At the r2SCAN meta-GGA level, Ca3 Rh2 Zn3 [No. 62] shows a worst-axis ρ0λ of 32.3 ×10⁻¹⁶ Ω m². According to r2SCAN meta-GGA, La3 Pt7 Si4 [No. 12] has a worst-axis ρ0λ of 46.3 ×10⁻¹⁶ Ω m². At the r2SCAN meta-GGA level, Sr2MgZn3Ga4 [P-4m2] shows a worst-axis ρ0λ of 15.9 ×10⁻¹⁶ Ω m². At the r2SCAN meta-GGA level, Cu3 Mg2 Pt1 [No. 166] shows a worst-axis ρ0λ of 25.6 ×10⁻¹⁶ Ω m².